Crystal	Space group	System	Method	Remark	Result
Li2LaInO4	I-42m	-	r2SCAN+SOC	-	magnitude of the valence-band spin splitting 65 meV; magnitude of the conduction-band spin splitting 0.00 meV
BeIn2Se4	I-42m	at 600 K	r2SCAN+rVV10	-	intragranular κ_lat along the a axis (grain size 100 nm) 1.8 W/m-K; intragranular κ_lat along the b axis (grain size 100 nm) 1.8 W/m-K; lattice thermal conductivity along the c axis within a single 100 nm grain 2.2 W/m-K
KFeCr2O7(O2)	P21/m	-	r2SCAN+U shifted to the HSE06 gap	-	calculated excess of the optical onset over the energy gap 0.53 eV; direct absorption edge (α = 10 μm⁻¹) 2.40 eV; α_dir(589 nm) 3.7 per μm; maximum theoretical PV efficiency for a 0.5-micrometer-thick absorber (direct absorption only) 19.5 %
Rb2PbCdF6	Fm-3m	-	DFT-r2SCAN	-	average volume per atom 20 Å^3/atom
Ca5La2Ti8O24	Pm	-	PBE0	-	calculated band gap 4.6 eV
AgGaCl3Br	P1	-	DFT-r2SCAN	-	calculated direct gap Eg,dir 3.682 eV
HfMoSe2Te2	P-6m2	on the lattice of TiMoSe2Te2	rev-vdW-DF2	-	DOS within ~0.2 eV of EF 0.740 states/eV per atom
CuAgIn	Cc	-	DFT-r2SCAN	-	average bond length from Ag to its 12 closest atoms 2.964 angstrom; average bond length from Cu to its 12 closest atoms 2.914 angstrom
B11 TiAg	P4/nmm	Cd-on-Ti substitution, site fraction 1/16	DFT-HSE06	-	ΔE_sub 1.0 eV
Ag3NO3Se	R3c	Pt-on-Ag substitution, site fraction 1/12	r2SCAN+D3(BJ)-ATM+SOC	doubtful: it includes the strain energy of another functional's geometry	ΔE_sub 1.5 eV
Mg3BN3	P4/mmm	-	mBJ	-	calculated direct gap Eg,dir 1.373 eV
MoSbOF9	P21/c	-	r2SCAN+rVV10 shifted to the HSE06 gap	-	direct absorption edge (α = 1 μm⁻¹) 5.78 eV; calculated excess of the optical onset over the energy gap 0.11 eV; direct absorption edge (α = 10 μm⁻¹) 6.81 eV; α_dir(589 nm) 0.00 per μm; maximum theoretical PV efficiency for a 0.5-micrometer-thick absorber (direct absorption only) 0.0 %
Ba2Sn3Sb	Fmmm	-	DFT-r2SCAN	-	distance between nearest tin atoms 2.90 angstrom; first-neighbor distance r(Sn–Sb) 2.98 angstrom; first-neighbor distance r(Ba–Sn) 3.80 angstrom; first-neighbor distance r(Ba–Sb) 3.81 angstrom
Ti(10-10)/Ga2AsP(100) [zincblende (110)] junction	-	-	r2SCAN+rVV10	this method failed a lab check: work of separation	ideal work of separation 3.18 J m-2
NiRu3Co4	C222	-	DFT-r2SCAN	-	average volume per atom 12 Å^3/atom
Cd2GeSiP4	I-4	-	DFT-r2SCAN	signs depend on the cell's orientation	nonlinear optical coefficient d14 99.1 pm/V; nonlinear optical coefficient d31 -13.8 pm/V
RaAuO2	C2/m	-	DFT-r2SCAN	-	average net Bader charge per Ra atom 1.61 e; average net Bader charge per Au atom 0.65 e; average net Bader charge per O atom -1.13 e
Zn2TcBr8	C2/m	-	r2SCAN+rVV10 shifted to the HSE06 gap	-	long-wavelength index of refraction 2.23; high-frequency dielectric constant 4.95; real part of the complex refractive index at 589 nm 2.60; zero-frequency electronic birefringence Δn(0) 0.166; birefringence at 589 nm 0.305; direct absorption edge (α = 1 μm⁻¹) 2.16 eV
LiCl(100)/hexagonal MoTe2(0001) junction	-	-	r2SCAN+rVV10	-	ideal work of separation 0.229 J m-2; shortest nearest-neighbor distance across the interface 3.57 angstrom; interface dipole Δ 0.0773 eV
Ac3O4I	P4/mmm	at 300 K	DFT-r2SCAN	-	frequency at which the normalised accumulated lattice thermal conductivity for 100 nm crystallites reaches 50% 68 1/cm; frequency at which the normalised accumulated lattice thermal conductivity for 100 nm crystallites reaches 90% 299 1/cm
WRu2Ir	Cmcm	-	DFT-r2SCAN	-	plasma frequency ωp 4.78 eV; rms band velocity at the Fermi level 4.31 ×10⁵ m/s; resistivity–mean free path product (ρλ) 10.8 ×10⁻¹⁶ Ω m²; lowest plasma frequency ωp 4.75 eV; Drude plasma energy (maximum over directions) 4.84 eV; electrical resistivity times electron mean free path (ρ·λ) for transport along the best axis 10.3 ×10⁻¹⁶ Ω m²
PbLa4Se3	I4/mmm	-	the Boltzmann equation for a metal (on r2SCAN's electron-phonon coupling, with PBEsol's spin-orbit correction)	-	electronic mean free path ℓ at room temperature from r²SCAN, with any spin–orbit coupling correction included 7.2 nm; phonon-limited electrical resistivity at room temperature (r2SCAN, including any spin-orbit correction) 35.41 micro-ohm cm; ρ(300 K) for 8 nm × 8 nm wire (r2SCAN, SOC-corrected where applicable) 57.9 micro-ohm cm; Drude relaxation time at room temperature (r2SCAN, with any spin-orbit correction) 12.5 fs; electrical resistivity anisotropy ratio (max/min) 1.11; phonon contribution to the resistivity at room temperature along the best-conducting axis 34.23 micro-ohm cm
Ti2CuAl2	I4mm	+2% biaxial strain in the (001) plane	DFT-HSE06	-	calculated band gap 0.0 eV
Hf3ZrO8	P1	-	DFT-r2SCAN	-	largest thickness-shear coupling k² 2.1 %; max. e31,f (clamped film) 1.48 C/m²; (e31,f²/ε)_max 10.5 GPa